r2SCAN predicts that Cr3Si-type Ti₃Hg has a unit cell volume of 138.7 Å³ and a number of atoms in the cell of 8. HSE06 gives rhombohedral Ir₄Bi₃AsS₄ in R3 a unit cell volume (hexagonal axes) of 669.7 Å³ and a number of formula units Z of 3. MACE-MPA-0 (machine-learned potential) gives tetragonal NbMoN in P4/nmm a unit cell volume of 74.45 Å³ and a number of formula units Z of 2. HSE06 gives tetragonal Ba₂SeH₂ in I4/mmm a unit cell volume of 241.9 Å³, a number of formula units Z of 2 and a volume per atom of 24.19 Å³. r²SCAN+rVV10 gives monoclinic AgSbI₄ in P2/c a unit cell volume of 449.6 Å³, a number of formula units Z of 2 and a volume per atom of 37.47 Å³. HSE06 predicts that monoclinic NaBi(CO₃)₂ in C2/c has a unit cell volume (Z = 4) of 521.6 Å³. PBEsol gives monoclinic TiV₂CrN₄ in P2/m a unit cell volume (8 atoms) of 69.36 Å³ and a volume per atom of 8.670 Å³. r2SCAN gives tetragonal Zr₂Nb₂AlGa in I4mm a unit cell volume of 920.6 Å³, a number of formula units Z of 8 and a volume per atom of 19.18 Å³. r²SCAN+rVV10 predicts that rhombohedral samarium(III) oxyiodide in R-3m has a unit cell volume (hexagonal axes, 18 atoms) of 445.0 Å³. PBEsol gives Ti2Nb3Ru5 in P4/mmm a unit cell volume (Z = 1) of 149.1 Å³. HSE06 gives monoclinic Ag₂La₂ON₃ in Pm a unit cell volume of 122.7 Å³ and a number of atoms in the cell of 8. r2SCAN gives triclinic TaSi₂PN₆ in P-1 a unit cell volume of 186.6 Å³ and a number of formula units Z of 2. r2SCAN predicts that tetragonal Mn₃AuN in P-4m2 has a unit cell volume (5 atoms) of 65.59 Å³ and a volume per atom of 13.12 Å³. SevenNet-l3i5 (machine-learned potential) predicts that tetragonal Ru₂CoNi₂Al₅ in P4/mmm has a unit cell volume of 126.4 Å³ and a number of formula units Z of 1. r²SCAN+SOC predicts that trigonal KSrRhF₆ in P312 has a unit cell volume of 149.2 Å³ and a number of atoms in the cell of 9. PBEsol predicts that InAl2As3 in I-4m2 has a unit cell volume (12 atoms) of 294.7 Å³.